Within r2SCAN with HSE06 band edges, Tm on Al's site in theta-Al2O3 [C2/m] (site 4i at 0.34 0 0.18, in the growth that favours it most) is found to have a formation energy with Fermi level at valence band top (charge 0) of 1.84 eV.
N2 Pt1 Se2 [C2/m, monoclinic] was studied in r2SCAN+rVV10, where its highest phonon frequency equals 2398 cm-1, its mean phonon frequency equals 287 cm-1, its Debye temperature of the mean phonon frequency equals 550 K, its widest phonon gap equals 2162 cm-1, its zero point energy equals 53.3 meV/atom and its isochoric specific heat at 298 K equals 0.293 J/(g K).
Within LDA, a 2D sheet of ferrous chloride (FeCl₂) (180°-twisted bilayer, Cl-on-Cl stacking) is found to have a work function of 5.69 eV.
PdAg5Au6 [C2/m] was studied in r2SCAN, where its interband ε2 (3 eV) equals 6.1 and its interband ε2 (5 eV) equals 4.6.
Within r2SCAN+rVV10, AlP(110) [F-43m]/MnTiO₃(01-12) [R-3] is found to have a work of separation of 1.18 J/m², a shortest distance across of 1.75 Å and an interface dipole of 1.41 eV.
Within r2SCAN, N1 Na5 O4 W1 [Cmc2₁, orthorhombic] is found to have a largest Pockels coefficient of 1.63 pm/V, a largest n3r of 8.26 pm/V and a largest n3r over the permittivity along the field of 0.76 pm/V.
The Al_Zr-F_O associate in monoclinic zirconia was studied in PBE0, where its transition level above valence band (+1/0) equals 0.83 eV.
amorphous Fe71B22Mo7 was studied in r2SCAN (remark: a learned potential made the glass), where its density equals 7.536 g/cm³, its mean coordination equals 12.095, its mean bond length equals 2.488 Å and its formation energy equals 0.042 eV/atom.